Calculated properties

DFT (r2SCAN) gives CrRh<sub>5</sub> (space group #65) an enthalpy of formation of -0.10 eV per atom.
DFT-PBEsol predicts that the (001) surface plane of Pd<sub>3</sub>Se<sub>4</sub> (space group #12) (t<sub>film</sub> = 11.1 Å) has a γ<sub>surf</sub> of 1.04 J/m².
hybrid DFT (HSE06) gives substitutional vanadium on the titanium site in Y<sub>4</sub>Ti<sub>3</sub>GeO<sub>14</sub> (space group #166) a (+/0) donor level above the valence band of 1.75 eV, a (+/0) donor level below the conduction band of 2.74 eV, a (0/-) acceptor level above the valence band of 2.78 eV and a (0/-) acceptor level below the conduction band of 1.71 eV.
r2SCAN+U gives Mg<sub>3</sub>Ni<sub>5</sub>O<sub>8</sub> (space group #166) an effective density of states in the valence band at room temperature of 4.1e+19 cm⁻³, a valence-band separation E<sub>v1</sub> − E<sub>v2</sub> within the VBM spin channel of 0.00 eV and a depth of the opposite-spin valence-band top below the VBM of 0.30 eV.
r2SCAN+rVV10 gives HfTe (space group #129) a V<sub>zz</sub>(Hf) of 10.1 ×10²¹ V/m², an electric field gradient asymmetry η at the hafnium nucleus of 0.00, a Hf quadrupolar coupling constant C<sub>Q</sub> (absolute value) of 826 MHz, a Hf NQR frequency ν<sub>NQR</sub> (highest line) of 177 MHz, a V<sub>zz</sub>(Te) of 12.1 ×10²¹ V/m² and an electric field gradient asymmetry η at the tellurium nucleus of 0.00.
DFT (r2SCAN) gives BaH<sub>2</sub>SiP<sub>4</sub>O<sub>14</sub> (space group #2) a calculated E<sub>g</sub> (direct) of 6.67 eV.
r2SCAN with HSE06 band edges gives a nitrogen-site vacancy in Sr(SCN)<sub>2</sub> (strontium thiocyanate) (space group #15) (chemical potentials set by the host's decomposition products) (remark: further charges may be stable) an energy of formation for net charge +1 with the electron chemical potential at the VBM of 1.40 eV, an energy of formation for net charge 0 with the electron chemical potential at the VBM of 3.54 eV, an energy of formation for net charge -1 with the electron chemical potential at the VBM of 7.05 eV, an energy of formation for net charge -2 with the electron chemical potential at the VBM of 10.53 eV and an energy of formation for net charge -3 with the electron chemical potential at the VBM of 15.24 eV.
r2SCAN with HSE06 band edges predicts that crystalline W<sub>3</sub>TiN<sub>4</sub>/a-HfSiO<sub>4</sub>, with 4.5 O/nm² at the interface (remark: a learned potential made the glass; doubtful) has a hole barrier height of 3.715 eV.
DFT (r2SCAN) gives Mg<sub>8</sub>Rh (space group #139) an enthalpy of formation of -0.12 eV per atom.
r2SCAN+rVV10 predicts that RbGdBeSe<sub>3</sub> (space group #63) has a T<sub>ord</sub> (mean field) of 9.9 K, an asymptotic Curie temperature of -9.5 K, a total magnon bandwidth W<sub>mag</sub> of 0.74 meV and a maximum spin-wave velocity of 0.49 km/s.
DFT (r2SCAN) predicts that the (11-21) surface plane of PrRhIn (space group #189) has a γ<sub>surf</sub> of 1.05 J/m².
r2SCAN with HSE06 band edges gives Mg on Al's site in CuAu-ordered GaAlN2 (space group P-4m2) (remark: further charges may be stable) a number of unpaired spins in charge state 0 of 1 and a number of unpaired spins in charge state -1 of 0.00.